Computed values

crystal  space group  functional  remark  result
rhombohedral intermetallic Ti3Mo3Co7  R3m  GGA-PBEsol  -  volume of the conventional unit cell (hexagonal axes, 39 atoms) 479.1 Å³; volume per atom 12.29 Å³
tetragonal Cd2HgSSe2  I-4m2  GGA-PBE  -  volume of the conventional unit cell (Z = 2) 345.0 Å³
ZnTe  F-43m  LDA  -  volume of the conventional unit cell (Z = 4) 215.7 Å³; volume per atom 26.97 Å³
cubic LaTe3 (lanthanum tritelluride)  Pm-3m  GGA-PBE  -  volume of the conventional unit cell 121.0 Å³; number of atoms in the cell 4
tetragonal B3CLu  P4/mbm  r²SCAN  -  volume of the conventional unit cell (20 atoms) 183.6 Å³
herzenbergite (tin(II) sulfide)  -  r2SCAN+rVV10  -  volume of the conventional unit cell 197.3 Å³; number of atoms in the cell 8
hexagonal magnesium silver boride MgAg3B  P63/mmc  r²SCAN  -  volume of the conventional unit cell (Z = 2) 156.6 Å³; volume per atom 15.66 Å³
cubic intermetallic Cu3In  Pm-3m  PET-MAD-S 1.6 (machine-learned potential)  -  volume of the conventional unit cell (Z = 1) 55.35 Å³
tetragonal intermetallic ScNbSn  P4/nmm  HSE  -  volume of the conventional unit cell (Z = 2) 128.9 Å³
monoclinic As2B4PSb  Cm  PET-MAD-S 1.6 (machine-learned potential)  -  volume of the conventional unit cell 226.1 Å³; number of atoms in the cell 16; volume per atom 14.13 Å³
cubic intermetallic PaPd6Sn  Fm-3m  r²SCAN  -  volume of the conventional unit cell (Z = 4) 535.7 Å³; volume per atom 16.74 Å³
monoclinic Ag2CuK2PdS4  Cm  GGA-PBEsol  doubtful: the cell's symmetry or starting geometry may have kept it from a lower structure  volume of the conventional unit cell (Z = 2) 392.3 Å³
cubic K2TaCl6 (potassium hexachlorotantalate(IV))  Fm-3m  MACE-MPA-0 (machine-learned potential)  -  volume of the conventional unit cell 1046 Å³; number of formula units Z 4
Cu2SnTe2S  Cmc21  r²SCAN  -  volume of the conventional unit cell 614.4 Å³; number of formula units Z 4
tetragonal intermetallic Ir3ZnGa2  P4/mmm  GGA-PBEsol  -  volume of the conventional unit cell 81.48 Å³; number of formula units Z 1
L11 PdPt  -  GGA-PBEsol  -  volume of the conventional unit cell (hexagonal axes) 88.41 Å³; number of atoms in the cell 6